{"compound": "YScRu₂", "space_group": "Fm-3m", "method": "DFT (r2SCAN)", "energy above the convex hull [meV per atom]": 44, "E_coh [eV/atom]": 5.58, "DOS(EF) [per eV per atom]": 0.64, "band-structure Sommerfeld coefficient γ_band [mJ/(mol K²)]": 6.00, "density [g/cm³]": 7.82}
{"compound": "WCr₄Al", "space_group": "F-43m", "method": "DFT (r2SCAN)", "energy above the convex hull [meV per atom]": 229, "E_coh [eV/atom]": 4.12, "DOS(EF) [per eV per atom]": 0.52, "band-structure Sommerfeld coefficient γ_band [mJ/(mol K²)]": 7.44, "density [g/cm³]": 9.16, "formation energy per atom including spin-orbit coupling [eV/atom]": 0.140}
{"compound": "alpha-TiO", "method": "r²SCAN+U", "CV at 50 K [J/(mol K)]": 2.4, "CV at 100 K [J/(mol K)]": 12.4, "CV at 200 K [J/(mol K)]": 30.4, "CV at 298 K [J/(mol K)]": 39.0, "CV at 600 K [J/(mol K)]": 46.8, "CV at 1000 K [J/(mol K)]": 48.8, "measured": "heat capacity = 39.96 J/(mol K) (s-A (low-temperature), 298 K)"}
{"compound": "ZnCO₃·5H₂O", "space_group": "P-1", "method": "r²SCAN+rVV10, harmonic", "upper bound over lower bound of the lowest forbidden phonon frequency range (DFT-r2SCAN, 1 if there is none)": 1.03, "vibrational zero-point energy at the r²SCAN level [meV per atom]": 200.1, "S_vib(298 K, r2SCAN) [J/(mol K)]": 246}
{"compound": "Ti₅MoN₆", "space_group": "P-62m", "method": "PBEsol+DMFT", "Sommerfeld parameter γ [mJ/(mol K²)]": 35.40}
{"compound": "HfNb₂Ga₄", "space_group": "I4/mmm", "method": "DFT (r2SCAN)", "energy above the convex hull [meV per atom]": 21, "E_coh [eV/atom]": 4.81, "DOS(EF) [per eV per atom]": 0.23, "band-structure Sommerfeld coefficient γ_band [mJ/(mol K²)]": 3.78, "density [g/cm³]": 9.02, "formation energy per atom including spin-orbit coupling [eV/atom]": -0.442}
{"compound": "TlCu₂SnF₈", "space_group": "P-1", "method": "r²SCAN+U", "energy above the convex hull [meV per atom]": 79, "DOS(EF) [per eV per atom]": 0.37, "band-structure Sommerfeld coefficient γ_band [mJ/(mol K²)]": 10.4, "density [g/cm³]": 5.22, "formation energy per atom including spin-orbit coupling [eV/atom]": -2.107}
{"compound": "Ni₂W₂Si₃Ge", "space_group": "P4mm", "system": "applied [100]–[001] shear of +4.5%", "method": "PBEsol+DMFT", "Sommerfeld parameter γ [mJ/(mol K²)]": 14.112}
{"compound": "SnNb3S6", "space_group": "P63/mcm", "method": "DFT (r2SCAN)", "energy above the convex hull [meV per atom]": 0.0, "E_coh [eV/atom]": 5.21, "DOS(EF) [per eV per atom]": 0.29, "band-structure Sommerfeld coefficient γ_band [mJ/(mol K²)]": 6.8, "density [g/cm³]": 4.60, "formation energy per atom including spin-orbit coupling [eV/atom]": -1.179, "measured": "SnNb3S6 (hexagonal, Sn-intercalated NbS2): density = 4.707 g/cm³ (calculated from X-ray cell)"}
{"compound": "Fe₂PdAl₂B₂(100) surface", "space_group": "Cmmm", "system": "5.8-Å-thick slab", "method": "PBEsol+DMFT", "Sommerfeld parameter γ [mJ/(mol K²)]": 40.971}
{"compound": "TiFe₄Zn", "space_group": "F-43m", "system": "(110) in-plane biaxial strain of +1.6%, no out-of-plane cell relaxation", "method": "PBEsol+DMFT", "Sommerfeld parameter γ [mJ/(mol K²)]": 78.90}
{"compound": "Rh₃PdSn₂", "space_group": "Cmmm", "method": "DFT (r2SCAN)", "energy above the convex hull [meV per atom]": 81, "E_coh [eV/atom]": 4.83, "DOS(EF) [per eV per atom]": 0.58, "band-structure Sommerfeld coefficient γ_band [mJ/(mol K²)]": 8.22, "density [g/cm³]": 11.39, "formation energy per atom including spin-orbit coupling [eV/atom]": -0.333}
{"compound": "Ba₂YB₁₈", "space_group": "P4/mmm", "method": "DFT (r2SCAN)", "energy above the convex hull [meV per atom]": 0.0, "E_coh [eV/atom]": 6.19, "DOS(EF) [per eV per atom]": 0.05, "band-structure Sommerfeld coefficient γ_band [mJ/(mol K²)]": 2.7, "density [g/cm³]": 4.16}
{"compound": "D03 Fe3Co", "space_group": "Fm-3m", "method": "DFT (r2SCAN)", "energy above the convex hull [meV per atom]": 17, "E_coh [eV/atom]": 4.79, "DOS(EF) [per eV per atom]": 0.32, "band-structure Sommerfeld coefficient γ_band [mJ/(mol K²)]": 3.04, "density [g/cm³]": 8.22}
{"compound": "Sr₂Rh₉B₆", "space_group": "P6/mmm", "method": "DFT (r2SCAN)", "energy above the convex hull [meV per atom]": 0.0, "E_coh [eV/atom]": 5.84, "DOS(EF) [per eV per atom]": 0.22, "band-structure Sommerfeld coefficient γ_band [mJ/(mol K²)]": 9.0, "density [g/cm³]": 8.23}
{"compound": "Mn₂TiS₄", "space_group": "Imma", "method": "DFT (r2SCAN)", "CV at 50 K [J/(mol K)]": 37.8, "CV at 100 K [J/(mol K)]": 93.1, "CV at 200 K [J/(mol K)]": 144.2, "CV at 298 K [J/(mol K)]": 159.6, "CV at 600 K [J/(mol K)]": 170.8, "CV at 1000 K [J/(mol K)]": 172.9}
{"compound": "amorphous Si₀.₈₁B₀.₁₉O₁.₇₃₉N₀.₁₁₁", "method": "r²SCAN+rVV10", "remark": "a learned potential made the glass", "phonon entropy Sph (T = 300 K) [k_B per atom]": 1.62, "zero-point energy per atom [meV per atom]": 110}
{"compound": "BaLaPd₆", "space_group": "P4/mmm", "method": "r²SCAN, harmonic, at constant volume", "harmonic heat capacity CV at 298 K (r2SCAN) [J/(mol K)]": 196.0}
{"compound": "MnSnSb", "space_group": "Fmmm", "method": "DFT (r2SCAN)", "energy above the convex hull [meV per atom]": 175, "E_coh [eV/atom]": 2.99, "DOS(EF) [per eV per atom]": 0.49, "band-structure Sommerfeld coefficient γ_band [mJ/(mol K²)]": 3.48, "density [g/cm³]": 7.56, "formation energy per atom including spin-orbit coupling [eV/atom]": 0.021}
{"compound": "Zr₂Co₂Si", "space_group": "C2/c", "method": "DFT (r2SCAN)", "energy above the convex hull [meV per atom]": 105, "E_coh [eV/atom]": 5.61, "DOS(EF) [per eV per atom]": 0.91, "band-structure Sommerfeld coefficient γ_band [mJ/(mol K²)]": 10.70, "density [g/cm³]": 7.17}
{"compound": "Co₂Ga", "space_group": "I4/mmm", "method": "DFT (r2SCAN)", "energy above the convex hull [meV per atom]": 59, "E_coh [eV/atom]": 4.16, "DOS(EF) [per eV per atom]": 0.69, "band-structure Sommerfeld coefficient γ_band [mJ/(mol K²)]": 4.86, "density [g/cm³]": 8.85}
{"compound": "La2PtAu", "space_group": "Pmc21", "method": "DFT (r2SCAN)", "energy above the convex hull [meV per atom]": 11, "E_coh [eV/atom]": 5.32, "DOS(EF) [per eV per atom]": 0.81, "band-structure Sommerfeld coefficient γ_band [mJ/(mol K²)]": 7.60, "density [g/cm³]": 10.53, "formation energy per atom including spin-orbit coupling [eV/atom]": -1.074}
{"compound": "CsCeCuS₃", "space_group": "Cmcm", "method": "r²SCAN+rVV10", "entropy of lattice vibrations at 50 K [J/(mol K)]": 30.6, "entropy of lattice vibrations at 100 K [J/(mol K)]": 79.8, "entropy of lattice vibrations at 200 K [J/(mol K)]": 159.0, "entropy of lattice vibrations at 298 K [J/(mol K)]": 213.0, "entropy of lattice vibrations at 600 K [J/(mol K)]": 314.4, "entropy of lattice vibrations at 1000 K [J/(mol K)]": 390.0}
{"compound": "Sr2CaCu4O8", "space_group": "Cmmm", "method": "DFT (r2SCAN)", "energy above the convex hull [meV per atom]": 23, "E_coh [eV/atom]": 4.65, "DOS(EF) [per eV per atom]": 0.22, "band-structure Sommerfeld coefficient γ_band [mJ/(mol K²)]": 7.7, "density [g/cm³]": 5.27}